DFT-PBEsol gives V2ZrHgO8 (I-4) (temperature: 300) a lattice thermal conductivity along the most conductive direction at 300 K from the Boltzmann transport equation with PBEsol of 3.10 W/mK, a lattice thermal conductivity along the least conductive direction at 300 K (BTE, PBEsol) of 2.16 W/mK, a PBEsol-BTE phonon thermal conductivity anisotropy factor (maximum/minimum) at T = 300 K of 1.44, a PBEsol-BTE mean phonon thermal conductivity at 300 K neglecting phonon-isotope scattering of 2.79 W/mK, a mean frequency-normalised phonon line width from PBEsol at 300 K of 3.3 % and a thermal-conductivity-weighted median phonon mean free path Λ50 at 300 K (Boltzmann transport, PBEsol) of 10.3 nm.

Experiment gives KMnO4 (Pnma) a cohesive energy of 2203.8 kJ/mol (enthalpy of atomisation at 298 K). Experiment gives KMnO4 (phase not stated) a density of 2.703 g/cm³ (orthorhombic crystals). DFT-r2SCAN predicts that KMnO4 (I41/a) has a density ρ of 2.77 g/cc and a crystal binding energy relative to isolated atoms of 4.13 eV per atom.

Measurements on C (diamond) find a smallest direct gap of 7.3 eV (E0' transition). DFT-HSE06 gives rhombohedral graphite (carbon) (R-3m) (remark: doubtful: the gap is so narrow that the bands may be crossed or inverted) a theoretical minimum direct band gap of 0.064 eV.

DFT-PBEsol gives HfZr2C3 (P-3m1) (on the lattice of HfTa2C3) a theoretical bandgap of 0.00 eV.